First-principles data

| Formula | Space group | Theory | Mn²⁺ emission energy (r2SCAN+U) [eV] |
|---|---|---|---|
| ZnBeSi<sub>2</sub>N<sub>4</sub> | No. 82 | r2SCAN+U, scaled to measurement | 2.08 |
| SrLaZnTaO<sub>6</sub> | No. 7 | r2SCAN+U, scaled to measurement | 1.64 |
| YZn(PO<sub>4</sub>)(SO<sub>4</sub>) | No. 119 | r2SCAN+U, scaled to measurement | 2.44 |